DFT results

r2SCAN+U gives NaU(SO₄)₂·H₂O in P3₂21, no. 154 a spin splitting between the valence band edges of 3.80 eV and a CBM offset between the two spin channels of 0.10 eV. HSE12s gives the barium arsenide Ba₃As in R-3m, no. 166 a computed band gap of 0.00 eV. r²SCAN gives the Ti-Tl-Bi compound Ti₆TlBi in Pm-3, no. 200 a net magnetization of 0.84 μ_B/atom. PET-OMat-S (machine-learned potential) predicts that SnGeSiN₄ in Imma, no. 74 has a lowest optical phonon frequency at Γ (imaginary shown as negative) of 96.42 1/cm, a directionally averaged lattice thermal conductivity κ_L at 300 K of 18.49 W/(m·K) and a κ_l,avg (300 K, no isotope scattering) of 19.34 W/(m·K). r²SCAN predicts that the rubidium aluminum hydride Rb₂AlH₅ in P4/mmm, no. 123 has an electron density-of-states effective mass of 0.83 m_e, an effective density of states at the conduction band edge at 300 K of 1.9e+19 cm⁻³, an energy separation between the two lowest conduction bands of 2.04 eV, an effective mass (holes) of 1.1 m_e, a hole DOS effective mass of 1.1 m_e and a N_v at 300 K of 2.8e+19 cm⁻³. HSE06 predicts that the potassium niobium hydride K₂NbH₆ in P-62m, no. 189 has a computed band gap of 0.86 eV. r2SCAN+U predicts that BiCoO(AsO₄) in P-1, no. 2 has an average volume per atom of 13.4 Å³/atom. r2SCAN+D4 predicts that Li₂GeO₃ (lithium metagermanate) in Cmc2₁, no. 36 (remark: the highest polar mode's) has a long-wavelength transverse optical (TO) phonon frequency of 814 1/cm.